First-principles data

crystal & symmetry & functional & volume [Å³/atom] \\
\hline
Mg2MnO4 & Imma & DFT-r2SCAN & 10.2 \\